Calculated properties

Sc4HfAs5 (Immm) by DFT (r2SCAN) -> bare intraband plasma frequency ħω_p 3.46 eV, smallest principal Drude plasma energy ħω_p 2.89 eV, energy of the lowest plasmon mode 17.78 eV, solar-weighted absorptance of an optically thick sample 58 %, T_vis of a 10 nm film 32 %, hyperbolic spectral bandwidth Δ(ħω) 0.00 eV
AgSbTeO6 (P-31c) by DFT (r2SCAN) -> highest LO frequency of the IR-active modes 678 1/cm
CsH (Pm-3m), +3% biaxial strain in the (111) plane, other dimensions held by vdW-DF-C09 -> CBM effective mass 0.36 m₀
ZrNi2Al4Si (I4/mmm), (116) surface, no spin by r2SCAN+rVV10 -> WF 4.3 eV